Task: estimate the r2SCAN+rVV10 result for hexagonal SrIn₂P₂(0001)/cubic CaO(100).
Answer: work of separation 0.673 J/m2, minimum atom–atom distance between film and substrate 2.21 angstrom and interface dipole Δ 2.56 eV

Q: What does r²SCAN give for LaPb₂SSe₄SnTl (R3m)?
A: The mass per unit volume is 6.78 g cm⁻³, the energy relative to competing phases is 25 meV per atom and the E_coh is 3.82 eV/atom.